* calcium lead neptunium oxide Ca<sub>2</sub>PbNpO<sub>6</sub> (#146): r2SCAN meta-GGA abs(m<sub>spin</sub>) on Np (SOC) 0.96 μ_B
* Gd<sub>2</sub>Cu<sub>2</sub>O<sub>2</sub>TeS (#99): r2SCAN meta-GGA abs(m<sub>spin</sub>) on Gd (SOC) 6.82 μ_B